Simulation summary

Crystal, Space group, Functional, Result
Y₂Cu₄InGe₃, P4̄m2, r2SCAN, mean Y Bader volume 16.0 Å³; mean Cu Bader volume 15.4 Å³; mean In Bader volume 19.9 Å³; mean Ge Bader volume 20.3 Å³
LaPtGa₂, Cmcm, r2SCAN, mean La Bader volume 21.8 Å³; mean Pt Bader volume 25.2 Å³; mean Ga Bader volume 18.4 Å³
Li₁₀B₁₄O₂₅Cl₂, F23, r2SCAN, mean Li Bader volume 3.2 Å³; mean B Bader volume 1.3 Å³; mean O Bader volume 13.2 Å³; mean Cl Bader volume 30.9 Å³
Na2ScPaSe4, P2/m, r2SCAN, mean Na Bader volume 9.5 Å³; mean Sc Bader volume 11.6 Å³; mean Pa Bader volume 21.9 Å³; mean Se Bader volume 36.1 Å³
SrZn(SeO₄)₂, R3̄, r2SCAN, mean Sr Bader volume 17.7 Å³; mean Zn Bader volume 8.7 Å³; mean Se Bader volume 8.0 Å³; mean O Bader volume 13.9 Å³
Pd₅Au₂Zn₂, C2/m, r2SCAN, mean Pd Bader volume 15.6 Å³; mean Au Bader volume 18.0 Å³; mean Zn Bader volume 11.0 Å³
C₁₀H₂₀MgO₁₂, P1̄, r2SCAN+rVV10, mean Mg Bader volume 4.6 Å³; mean H Bader volume 3.4 Å³; mean C Bader volume 8.4 Å³; mean O Bader volume 16.5 Å³
Mn₂P₂O₇, P2₁/c, r2SCAN+U, mean Mn Bader volume 10.5 Å³; mean P Bader volume 2.7 Å³; mean O Bader volume 14.2 Å³
SmBiW2O9, Pnma, r2SCAN, mean Sm Bader volume 15.0 Å³; mean Bi Bader volume 20.3 Å³; mean W Bader volume 9.7 Å³; mean O Bader volume 14.4 Å³
YPt₃Zn₂, P6₃/mmc, r2SCAN, mean Y Bader volume 13.9 Å³; mean Pt Bader volume 21.2 Å³; mean Zn Bader volume 12.0 Å³
Li₂CrF₆, P2₁/c, r2SCAN+U, mean Li Bader volume 2.9 Å³; mean Cr Bader volume 6.3 Å³; mean F Bader volume 13.3 Å³
Y₅Fe₂Ag₂, Cmce, r2SCAN, mean Y Bader volume 18.4 Å³; mean Fe Bader volume 29.1 Å³; mean Ag Bader volume 34.4 Å³
FrAcMnSe₃, Cmcm, r2SCAN+rVV10, mean Fr Bader volume 44.7 Å³; mean Mn Bader volume 15.4 Å³; mean Ac Bader volume 25.7 Å³; mean Se Bader volume 41.9 Å³
Sc₂HfZr₃N₆, C2/m, r2SCAN, mean Sc Bader volume 8.8 Å³; mean Hf Bader volume 10.9 Å³; mean Zr Bader volume 11.4 Å³; mean N Bader volume 13.0 Å³
Ag2PbIrCl8, P2/m, r2SCAN+rVV10, mean Ag Bader volume 19.0 Å³; mean Pb Bader volume 23.7 Å³; mean Ir Bader volume 14.3 Å³; mean Cl Bader volume 26.6 Å³
Cu₂Al, P3̄m1, r2SCAN, mean Cu Bader volume 14.8 Å³; mean Al Bader volume 7.3 Å³